r2SCAN+rVV10 gives tetragonal LaSn2Sb (P4/mmm, No. 123) a lanthanum 5d density of states at the Fermi energy per eV per lanthanum atom of 0.45, a lanthanum 4f density of states at the Fermi energy per eV per lanthanum atom of 0.22, a tin 5s density of states at the Fermi energy per eV per tin atom of 0.068, a tin 5p density of states at the Fermi energy per eV per tin atom of 0.51, an antimony 5s density of states at the Fermi energy per eV per antimony atom of 0.064 and an antimony 5p density of states at the Fermi energy per eV per antimony atom of 0.38.

r²SCAN predicts that orthorhombic NiScPa2S5 (Cmc21, No. 36) has a nickel 3d density of states at the Fermi energy per eV per nickel atom of 0.13, a scandium 3d density of states at the Fermi energy per eV per scandium atom of 0.47, a protactinium 6d density of states at the Fermi energy per eV per protactinium atom of 0.23, a protactinium 5f density of states at the Fermi energy per eV per protactinium atom of 1.49 and a sulfur 3p density of states at the Fermi energy per eV per sulfur atom of 0.022.